Calculated properties

r2SCAN+rVV10 gives Y7Cu3Te12 (P1) a G of 23 GPa and an E-modulus of 58 GPa.